compound & space group & theory & result \\
\hline
CoAl & P213 & r²SCAN & unit cell volume (8 atoms) 94.09 Å³ \\
LaFe4P2 & P42/mnm & r²SCAN & unit cell volume 209.3 Å³; number of formula units Z 2; volume per atom 14.95 Å³ \\
InGaSb2 & R3m & r²SCAN & unit cell volume (hexagonal axes) 768.8 Å³; number of formula units Z 6 \\
ZrGe2O6 & C222 & PBE & unit cell volume 358.3 Å³; number of atoms in the cell 18 \\
CuBe3S4 & Pmm2 & r2SCAN+rVV10 & unit cell volume 119.9 Å³; number of formula units Z 1 \\
Ti4N3O & Cmmm & PBEsol+U & unit cell volume 152.8 Å³; number of atoms in the cell 16 \\
Li2PdBr4 & Cmce & r2SCAN+rVV10 & unit cell volume 641.5 Å³; number of atoms in the cell 28; volume per atom 22.91 Å³ \\
CdGeP2 chalcopyrite & - & r2SCAN+rVV10 & unit cell volume (16 atoms) 355.4 Å³ \\